When AlNbO4 (space group P2/c) is calculated with r2SCAN, the vib. entropy (50 K) is 2.4 J/(mol K), the vib. entropy (100 K) is 13.8 J/(mol K), the vib. entropy (200 K) is 49.2 J/(mol K), the vib. entropy (298 K) is 85.2 J/(mol K), the vib. entropy (600 K) is 170.4 J/(mol K) and the vib. entropy (1000 K) is 242.4 J/(mol K). When NiI3 (space group C2/m) is calculated with r2SCAN+U+rVV10, the energy above the convex hull is 113 meV per atom, the electronic DOS g(EF) is 0.30 per eV per atom, the γ_bare is 2.88 mJ/(mol K²), the density ρ is 5.75 g/cm³ and the energy of formation including the spin-orbit interaction is -0.100 eV/atom. When tantalum vanadium germanide (TaVGe) (space group I4/mmm) is calculated with PBEsol+DMFT, the γ is 4.188 mJ/(mol K²). When cesium sodium cadmium fluoride (Cs2NaCdF6) (space group Fm-3m) is calculated with r2SCAN, the energy above the convex hull is 4 meV per atom, the E_coh is 3.45 eV/atom, the electronic DOS g(EF) is 0.64 per eV per atom, the γ_bare is 15.0 mJ/(mol K²) and the density ρ is 4.83 g/cm³. When Co2Rh4Ni5 intermetallic (space group P-1) is calculated with PBEsol+DMFT, the γ is 113.6 mJ/(mol K²). We ran r2SCAN on SrRh2InSn intermetallic (space group P4/nmm) and found that its energy above the convex hull is 0.0 meV per atom, its E_coh is 4.31 eV/atom, its electronic DOS g(EF) is 0.45 per eV per atom, its γ_bare is 5.35 mJ/(mol K²), its density ρ is 7.90 g/cm³ and its energy of formation including the spin-orbit interaction is -0.642 eV/atom. We ran r2SCAN on Nb6CoAl2 intermetallic (space group P-62m) and found that its energy above the convex hull is 93 meV per atom, its E_coh is 5.79 eV/atom, its electronic DOS g(EF) is 0.65 per eV per atom, its γ_bare is 13.68 mJ/(mol K²) and its density ρ is 7.33 g/cm³. Experiment gives CdCO3 (R-3c) at ambient pressure a heat capacity of 82.4 J/(mol K) (298 K) and a standard entropy of 25.2 cal/(mol K) (298 K). Experiment gives CdCO3 (otavite, R-3c) at ambient pressure a linear thermal expansion coefficient of -5.6 10⁻⁶/K (along a, 293 to 593 K). We ran r2SCAN on otavite (CdCO3) (P = 1.5 GPa) and found that its minimum optical phonon frequency ω_min at the Γ point (imaginary modes negative) is 84.25 cm⁻¹, its average linear CTE at 300 K is 6.573 ×10⁻⁶ K⁻¹, its Grüneisen constant γ at 300 K is 0.898, its isobaric heat capacity at 300 K is 80.45 J/(mol K) and its S at 298.15 K is 95.40 J/(mol K). When La2TiPt3Si4 (space group P-4m2) is calculated with r2SCAN, the energy above the convex hull is 12 meV per atom, the E_coh is 5.95 eV/atom, the electronic DOS g(EF) is 0.37 per eV per atom, the γ_bare is 8.8 mJ/(mol K²), the density ρ is 9.12 g/cm³ and the energy of formation including the spin-orbit interaction is -1.120 eV/atom. We ran r2SCAN on BaCuZn2 intermetallic (space group R-3m) and found that its energy above the convex hull is 17 meV per atom, its E_coh is 2.40 eV/atom, its electronic DOS g(EF) is 0.63 per eV per atom, its γ_bare is 5.92 mJ/(mol K²) and its density ρ is 5.88 g/cm³. We ran r2SCAN on praseodymium lutetium oxide (PrLuO3) (space group Pnma) and found that its vib. entropy (50 K) is 11.5 J/(mol K), its vib. entropy (100 K) is 37.0 J/(mol K), its vib. entropy (200 K) is 85.0 J/(mol K), its vib. entropy (298 K) is 123.5 J/(mol K), its vib. entropy (600 K) is 202.0 J/(mol K) and its vib. entropy (1000 K) is 263.5 J/(mol K). When Y11Pt4Al9 intermetallic (space group Cmmm) is calculated with r2SCAN, the energy above the convex hull is 37 meV per atom, the E_coh is 4.98 eV/atom, the electronic DOS g(EF) is 0.44 per eV per atom, the γ_bare is 24.7 mJ/(mol K²), the density ρ is 6.11 g/cm³ and the energy of formation including the spin-orbit interaction is -0.786 eV/atom.